First-principles data

Task: estimate the r2SCAN + spin-orbit coupling result for hole-type charge carriers in strontium cerate in Pnma, No. 62.
Answer: peak τ-scaled power factor σS²/τ at 300 K 14 ×10¹⁰ W/(m K² s) and peak τ-scaled power factor σS²/τ at 600 K 27 ×10¹⁰ W/(m K² s)

Q: What does HSE give for ruthenium in an interstitial position in non-crystalline O66.67Zr33.33 (remark: this method failed its lab check; a learned potential made the glass)?
A: The σ of ε(+4/+3) − E_VBM over sites is 0.15 eV, the σ of ε(+3/+2) − E_VBM over sites is 0.17 eV, the σ of ε(+2/+1) − E_VBM over sites is 0.33 eV, the σ of ε(+1/0) − E_VBM over sites is 0.34 eV and the σ of ε(+2/0) − E_VBM over sites is 0.23 eV.

Q: What does r²SCAN give for SnEuF7 in P21/c, No. 14?
A: The E_VBM − E_VBM(opposite spin) is 1.20 eV and the absolute difference between majority- and minority-spin CBM energies is 3.73 eV.

Q: What does r²SCAN give for Y2ReC2 in Pnma?
A: The EFG V_zz (Re) is -43.9 ×10²¹ V/m², the rhenium electric field gradient (EFG) asymmetry parameter is 0.69, the Re NQCC (absolute value) is 2059 MHz and the maximum rhenium nuclear quadrupole resonance (NQR) frequency is 574 MHz.

Task: estimate the r2SCAN+D3(BJ) result for Ga3AlIn2N6 in P1, No. 1.
Answer: orientationally averaged effective hole mass (harmonic average) 0.405 m₀

Task: estimate the r2SCAN with HSE06 band edges result for a vacancy on the fluorine sublattice in ZnSrAsF in P4/nmm, No. 129.
Answer: number of singly occupied orbitals in the +1 charge state 0.00 and number of singly occupied orbitals in the 0 charge state 1

Q: What does r2SCAN with HSE06 band edges give for interstitial Zn in LiNbO3-type ZnSnO3 in R3c (in the growth that favours it most) (remark: further charges may be stable)?
A: The formation energy at the VBM for charge state +2 is -3.76 eV and the formation energy at the VBM for charge state 0 is 2.46 eV.

Task: estimate the r2SCAN+rVV10 result for PuSc2Cs3Te6 in C2/m, No. 12.
Answer: formation energy from the elements -1.5 eV/atom

Task: estimate the r²SCAN result for NiMgGe2 in Cmcm, No. 63.
Answer: elastic shear modulus 37.3 GPa, E 98.8 GPa, Poisson's coefficient ν 0.32, ρ 6.07 g/cc, inverse volume compressibility 92.9 GPa and universal anisotropy 0.71

Task: estimate the r2SCAN shifted to the HSE06 gap + spin-orbit coupling result for IrBiCl6 in C2, No. 5.
Answer: calculated optical absorption onset relative to E_g 0.11 eV, E_onset (direct absorption, α = 10/μm) 2.76 eV, linear absorption coefficient (direct transitions, 589 nm) 0.00 per μm and ideal solar conversion efficiency of a 0.5 micron thick PV cell without phonon-assisted absorption 9.0 %

Experimentally, PtS2 (P-3m1) has a cohesive energy of 4.25 eV per atom (heats of formation) and a formation enthalpy of -108.8 kJ/mol. Experimentally, PtS2 (hexagonal, P-3m1) has a density of 7.66 g/cm³ (powder).
Task: estimate the r²SCAN result for platinum disulfide in Pnma, No. 62.
Answer: energy above the convex hull 86 meV/atom, E_coh per atom 4.23 eV/atom, ρ 7.69 g/cc and formation energy with SOC -0.367 eV/atom

Task: estimate the r2SCAN+rVV10 result for PdSr4Se3 in Cmcm, No. 63.
Answer: ρ 4.85 g/cc, decomposition energy (negative if stable) 29 meV/atom, E_coh per atom 4.45 eV/atom and DOS(E_F) 0.11 per eV per atom

Task: estimate the r2SCAN with HSE06 band edges result for a film of crystalline Nb3Mo on Al2O3, interfacial oxygen 2 nm⁻² (remark: a learned potential made the glass; doubtful).
Answer: hole barrier height 4.444 eV

Task: estimate the r²SCAN result for BiPtPd2 in Pmma, No. 51.
Answer: Pd 4d orbital occupancy per atom 9.4, barycentre of the filled part of the Pd 4d band referenced to the Fermi energy -2.56 eV, Pt 5d orbital occupancy per atom 9.1, barycentre of the filled part of the Pt 5d band referenced to the Fermi energy -2.92 eV, Bi 6s orbital occupancy per atom 1.8 and barycentre of the filled part of the Bi 6s band referenced to the Fermi energy -11.00 eV

Q: What does r2SCAN+U give for iron(III) tantalate in Pnc2, No. 30?
A: The separation of the two highest valence bands in the VBM spin channel is 0.21 eV.

Q: What does GGA-PBEsol give for TaLiSe3 in Pnma, No. 62?
A: The ρ is 6.700 g/cc, the avg. NN distance r_NN is 2.476 Å, the unit-cell parameter a is 6.272 Å, the lattice constant b is 11.59 Å, the c is 5.795 Å and the average distance from the Se site to its first coordination shell is 2.574 Å.